DFT results

| formula | space group | theory | states at the Fermi level [per eV per atom] |
|---|---|---|---|
| ordered Sn0.2Ge0.8Te | Immm | r²SCAN+rVV10 | 0.007 |